First-principles data

* orthorhombic Mn₄Pt₂CuAg (C222): SOGGA11 (remark: not the ground state) cell volume V 244.6 Å³, number of formula units Z 2, volume per atom 15.29 Å³
* orthorhombic SrGa₂Sn₃ (Pmn2₁): r²SCAN volume of the conventional unit cell 668.2 Å³, number of formula units Z 4
* trigonal rubidium hafnium chloride (P-3m1): PET-OMat-S (machine-learned potential) unit cell volume (Z = 1) 279.4 Å³
* cubic NaLiPtZn (F-43m): r²SCAN unit cell volume 247.7 Å³, number of formula units Z 4
* orthorhombic Cs₂Rh₂NiS₄ (Cmme): PBEsol unit-cell volume 875.2 Å³, number of formula units Z 4
* CdUO4 (R-3m): r2SCAN+D4 cell volume V (hexagonal axes) 224.8 Å³, number of formula units Z 3
* MnPd2Cu3 (Fddd): r²SCAN unit-cell volume 635.5 Å³, number of atoms in the cell 48
* cubic Cu₃ZnCr₄O₁₂ (Im-3): r2SCAN+U volume of the conventional unit cell 373.6 Å³, number of atoms in the cell 40, volume per atom 9.340 Å³
* orthorhombic RuIr₃ (Cmmm): BEEF-vdW cell volume V 115.6 Å³, number of atoms in the cell 8, volume per atom 14.44 Å³
* tetragonal Mo₃Pt₅ (P4/mmm): PBEsol unit cell volume 119.5 Å³, number of formula units Z 1
* orthorhombic CsAu₃ (Pmmm): r²SCAN cell volume (Z = 1) 134.4 Å³, volume per atom 33.59 Å³
* hexagonal Lu₂CS (P6₃/mmc): PET-MAD-S 1.6 (machine-learned potential) cell volume 138.9 Å³, number of formula units Z 2